Calculated properties

Task: estimate the HSE06 result for a nearest-neighbor Ge_La–Si_La pair in A-lanthanum sesquioxide (remark: some electrons of Ge_La–Si_La(-4) may be the host's own; Ge_La–Si_La(-4) may not be converged; the host may rearrange around Ge_La–Si_La(-4)).
Answer: metastable (3-/4-) level relative to the valence band maximum 4.18 eV and metastable (3-/4-) level's depth below the conduction band minimum 1.12 eV

Task: estimate the r²SCAN result for amorphous Fe39Co31B30 (remark: a learned potential made the glass).
Answer: harmonic heat capacity at 100 K 0.222 J g⁻¹ K⁻¹, harmonic heat capacity at 150 K 0.329 J g⁻¹ K⁻¹, harmonic heat capacity at 200 K 0.400 J g⁻¹ K⁻¹, harmonic heat capacity at 250 K 0.447 J g⁻¹ K⁻¹, harmonic heat capacity at room temperature 0.479 J g⁻¹ K⁻¹ and harmonic heat capacity at 400 K 0.517 J g⁻¹ K⁻¹

Task: estimate the r2SCAN+rVV10 result for C8H24Cu5N34 (No. 2).
Answer: shortest N–H distance 1.02 Å, shortest C–H distance 1.09 Å, nearest-neighbour N–N distance 1.14 Å, shortest C–N distance 1.47 Å and shortest Cu–N distance 1.94 Å

Task: estimate the HSE06 result for NaAg2LuF8 (No. 97).
Answer: maximum absolute local magnetic moment on Ag (atomic-sphere integration) 0.63 μB

Task: estimate the r²SCAN result for Ti4C2AsS (No. 187).
Answer: occupation n_3d per Ti atom 2.8, centre of gravity of the occupied Ti 3d states with respect to the Fermi energy -2.80 eV, occupation n_2p per C atom 3.4, centre of gravity of the occupied C 2p states with respect to the Fermi energy -3.41 eV, occupation n_4s per As atom 1.6 and centre of gravity of the occupied As 4s states with respect to the Fermi energy -11.15 eV

Q: What does r2SCAN+rVV10 give for HfI2Cl2 (No. 13)?
A: The calculated minimum direct band gap with spin-orbit coupling is 2.62 eV.

Task: estimate the r²SCAN result for LaZn4Ga2 (Cmmm) (at 5 GPa).
Answer: N(E) within ~0.2 eV of E_F 0.284 states/eV per atom

Q: What does HSE06 give for the point defect v_S[0] (next to 2 Ti and 1 Zr) in a sheet of Zr2TiS6 (27-atom simulation cell) (remark: doubtful: a hybrid seldom loses a moment, so this one has probably kept a false state from its start)?
A: The calculated widest DOS gap near the Fermi level E_F is 0.863 eV, the total magnetic moment per cell is 0.000 μB and the largest local magnetic moment (spin contribution) is 0.590 μB.

Task: estimate the r2SCAN+rVV10 result for a hexagonal La (0001)/monoclinic Lu2SiO5 (11-1) junction, coincidence cell 2.
Answer: minimum distance across the interface d_min 2.34 Å and interface dipole barrier 1.35 eV

Q: What does r²SCAN give for the (101) facet of AgRuO4 (No. 88) (outermost layer O, subsurface O, Ru, O, O and Ag)?
A: The E_surf is 0.6 J/m^2.

Q: What does derived from AMSET without the carriers' screening of phonons (r2SCAN's bands fitted to HSE06's, with spin-orbit coupling), and from the phonons' Boltzmann equation (r2SCAN) give for MgIn2N2 (No. 166)?
A: The ZT_max (p-type, T = 300 K, calculated κ_ph) is 0.071.

Q: What does r2SCAN+rVV10 shifted to the HSE06 gap give for CaLa2Se4 (No. 122)?
A: The refractive index in the long-wavelength limit is 2.72, the optical permittivity ε_opt is 7.42, the refractive index at 589 nm is 2.97, the long-wavelength birefringence is 0.029, the birefringence value (Δn) at λ = 589 nm is 0.034 and the lowest photon energy with direct absorption coefficient α_dir ≥ 1 μm⁻¹ is 2.80 eV.

Q: What does r2SCAN+rVV10 shifted to the HSE06 gap give for PbBi2Te2Se2 (No. 166)?
A: The calculated absorption threshold measured from the band-gap energy is 0.46 eV, the lowest photon energy with direct absorption coefficient α_dir ≥ 10 μm⁻¹ is 1.69 eV, the 589 nm absorption coefficient due to k-conserving transitions is 35 per μm and the ideal PCE at 0.5 μm absorber thickness (direct transitions only) is 18.1 %.

Q: What does r2SCAN+rVV10 give for CsAlOTe (Cmcm)?
A: The calculated density is 4.16 g cm⁻³, the energy relative to competing phases is 218 meV atom⁻¹ and the atomization energy per atom is 4.34 eV/atom.

Task: estimate the r²SCAN result for Ca2Pt3ZnGe4 (P-4m2).
Answer: width of the hyperbolic frequency range 0.00 eV and mean interband ε″ (800–2500 nm) 30

Q: What does r²SCAN give for Rb3Y2(AsO4)3 (No. 5) (spin polarization neglected)?
A: The atomic volume is 16 Å³ per atom.

Q: What does optB88-vdW give for Zr2Ga (No. 140)?
A: The net magnetization is 0.0 μB/atom.

Task: estimate the r²SCAN result for Fe3Te (No. 59).
Answer: calculated density 6.96 g cm⁻³, energy relative to competing phases 69 meV atom⁻¹, atomization energy per atom 4.06 eV/atom and density of states at the Fermi energy 0.49 per eV per atom

Q: What does r²SCAN give for TiIr (P4/mmm) (+0.8% uniaxial strain along [110])?
A: The N(E) within ~0.2 eV of E_F is 0.884 states/eV per atom, the mean Fermi speed is 4.467 10⁵ m/s, the strain energy E_s is 0.656 meV atom⁻¹ and the uniaxial stress (+ tensile, − compressive) is 1.505 GPa.

Q: What does HSE06 give for BaCaTi2O6 (Pmm2) (+1.2% biaxial strain in the (100) plane)?
A: The lattice parameter a is 3.852 Å, the cell length b is 5.638 Å, the length of lattice vector c is 5.699 Å, the calculated density is 4.952 g cm⁻³, the nearest-neighbor distance averaged over all atoms is 2.003 Å and the minimum distance from Ca to its nearest neighbors is 2.379 Å.

Q: What does r²SCAN give for Ba2ZnSn (P21/m)?
A: The interband imaginary permittivity ε″ at 0.5 eV is 17, the interband imaginary permittivity ε″ at 0.75 eV is 14, the interband imaginary permittivity ε″ at 1 eV is 19, the interband imaginary permittivity ε″ at 1.25 eV is 21, the interband imaginary permittivity ε″ at 1.5 eV is 18 and the interband imaginary permittivity ε″ at 2 eV is 13.

Experimentally, MgCu2 (Fd-3m) has a bulk modulus of 87.99 GPa (298 K, adiabatic).
Q: What does r²SCAN give for MgCu2 (No. 227)?
A: The pressure shift rate of the highest-frequency vibrational mode is 6.5 cm-1/GPa, the mode gamma of the highest-energy phonon is 2.19, the lowest Grüneisen parameter among modes from 50 cm-1 upward is 0.4 and the bulk modulus (K) is 104 GPa.

Q: What does PBEsol give for Zr2AuCu (P4/mmm)?
A: The N(E) within ~0.2 eV of E_F is 1.155 states/eV per atom, the mean Fermi speed is 2.680 10⁵ m/s, the G_VRH is 21.18 GPa, the VRH Young's modulus is 60.49 GPa, the intraband plasma frequency ω_p (isotropic average) is 4.437 eV and the basal-plane Drude plasma energy ħω_p is 4.172 eV.

Task: estimate the r2SCAN+U result for CsGdNiO3 (No. 63).
Answer: hole effective mass along c 3.3 m₀, m_h* along a 5.1 m₀ and hole effective mass along the b axis 30 m₀